trigonal Te (No. 152) was studied in r2SCAN (remark: doubtful: it relaxed to a cell whose proportions differ from the given one's by over 8%), where its unit cell volume (3 atoms) equals 108.4 Å³ and its volume per atom equals 36.13 Å³.
Pb2CdBi2 (I4/mmm) was studied in r2SCAN (remark: doubtful: it relaxed to a cell whose proportions differ from the given one's by over 8%), where its volume of the conventional unit cell equals 375.0 Å³, its number of formula units Z equals 2 and its volume per atom equals 37.50 Å³.
Within LDA, AgAuPbO2 (No. 15) (remark: doubtful: it relaxed to a cell whose proportions differ from the given one's by over 8%) is found to have a unit cell volume of 324.4 Å³ and a number of formula units Z of 4.
Within PBEsol, Zr2PdAu (P4/mmm) is found to have a volume of the conventional unit cell of 73.11 Å³ and a number of atoms in the cell of 4.
V7Al (Cmmm) was studied in r2SCAN, where its cell volume V (16 atoms) equals 215.2 Å³.
MoFe2Pt (No. 119) was studied in LDA, where its conventional cell volume (Z = 2) equals 99.65 Å³ and its volume per atom equals 12.46 Å³.
Within PBEsol, CdHgZn2Te2Se2 (No. 6) is found to have a conventional cell volume of 225.3 Å³ and a number of atoms in the cell of 8.
Within MACE-MPA-0 (machine-learned potential), Ta2Si (No. 164) is found to have a volume of the unit cell of 50.73 Å³ and a number of formula units Z of 1.
Na2AuH5 (I4mm) was studied in PBEsol, where its unit-cell volume equals 196.2 Å³, its number of atoms in the cell equals 16 and its volume per atom equals 12.26 Å³.
Within AM05, Sr2ScO3Cl (P4/nmm) is found to have a unit cell volume (Z = 2) of 233.8 Å³.
Within r2SCAN, Sm3NbO7 (No. 14) is found to have a unit cell volume of 647.2 Å³, a number of atoms in the cell of 44 and a volume per atom of 14.71 Å³.
Within r2SCAN, Mn2Au3Al (No. 99) is found to have a cell volume of 99.16 Å³ and a number of formula units Z of 1.
CaMg2Hg3O6 (No. 12) was studied in PBEsol, where its cell volume (24 atoms) equals 345.9 Å³.
C30H15IN9 (No. 1) was studied in vdW-DF2, where its volume of the conventional unit cell equals 687.3 Å³ and its number of atoms in the cell equals 55.
ScNi3Si2 (No. 191) was studied in BEEF-vdW, where its cell volume V equals 79.79 Å³ and its number of formula units Z equals 1.
HfSn2O6 (No. 8) was studied in MACE-MPA-0 (machine-learned potential), where its unit-cell volume (18 atoms) equals 242.5 Å³.
Within PBEsol, Cd2LiGe (No. 216) is found to have a unit cell volume (16 atoms) of 302.1 Å³.
CdHg2Se3 (No. 36) was studied in r2SCAN (remark: doubtful: two programs disagree under PBEsol), where its unit cell volume equals 707.2 Å³ and its number of atoms in the cell equals 24.
Within PBE, TiS (P-6m2) is found to have a unit cell volume (Z = 1) of 29.79 Å³.
Within PBEsol, NiCdSn8 (C222) is found to have a conventional cell volume of 488.0 Å³ and a number of atoms in the cell of 20.
Within LDA, Li6NiCl8 (No. 225) is found to have a conventional cell volume (60 atoms) of 968.9 Å³ and a volume per atom of 16.15 Å³.
Within WC, InSn3 (No. 194) is found to have a conventional cell volume (8 atoms) of 215.1 Å³.
Within r2SCAN, Li4Cu2SbAsS8 (P-4) is found to have a volume of the unit cell of 324.0 Å³ and a number of formula units Z of 1.
MnGe7SeTe7 (Cm) was studied in r2SCAN, where its unit cell volume equals 860.9 Å³, its number of atoms in the cell equals 32 and its volume per atom equals 26.90 Å³.
IrCo4Pt (P-3m1) was studied in r2SCAN, where its cell volume V (Z = 1) equals 74.65 Å³.
NbTaN2 (P-3m1) was studied in MACE-MPA-0 (machine-learned potential), where its unit cell volume equals 43.62 Å³ and its number of formula units Z equals 1.
Within r2SCAN, ScIrS3 (R-3) is found to have a conventional cell volume (hexagonal axes, 30 atoms) of 557.1 Å³.
Within r2SCAN, NaAgF4 (No. 140) is found to have a unit cell volume (Z = 4) of 316.1 Å³.
WMo2Al (No. 131) was studied in r2SCAN, where its unit-cell volume (8 atoms) equals 121.6 Å³.
Within PBE, wurtzite GaAs (No. 186) is found to have a volume of the conventional unit cell (4 atoms) of 95.92 Å³.
BaCuAlSi2S7 (No. 144) was studied in r2SCAN, where its volume of the conventional unit cell equals 797.0 Å³, its number of atoms in the cell equals 36 and its volume per atom equals 22.14 Å³.
ZnSn2Bi (No. 160) was studied in PBEsol, where its unit cell volume (hexagonal axes, Z = 3) equals 317.3 Å³.